{"compound": "Cd6Se5Te", "space_group": "P3m1", "method": "DFT-r2SCAN", "conventional cell volume (12 atoms) [Å³]": 358.5, "volume per atom [Å³]": 29.88}
{"compound": "fcc Co", "method": "DFT-PBEsol", "conventional cell volume (4 atoms) [Å³]": 41.75, "volume per atom [Å³]": 10.44}
{"compound": "ZnCdSi2As4", "space_group": "I-4", "method": "DFT-r2SCAN", "conventional cell volume [Å³]": 363.3, "number of formula units Z": 2}
{"compound": "Cu3BiSe4", "space_group": "I-42m", "method": "DFT-PBEsol", "conventional cell volume (16 atoms) [Å³]": 364.2}
{"compound": "CaCuMnO4", "space_group": "Pmc21", "method": "r²SCAN+U", "conventional cell volume (Z = 4) [Å³]": 287.0, "volume per atom [Å³]": 10.25}
{"compound": "Nb3In", "space_group": "Pm-3n", "method": "DFT-PBEsol", "conventional cell volume (Z = 2) [Å³]": 145.3}
{"compound": "Ba3(PO4)2", "space_group": "R-3m", "method": "DFT-r2SCAN", "conventional cell volume (hexagonal axes) [Å³]": 574.5, "number of atoms in the cell": 39}
{"compound": "NiPd2O3", "space_group": "R-3m", "method": "r²SCAN+U", "conventional cell volume (hexagonal axes) [Å³]": 211.3, "number of atoms in the cell": 18}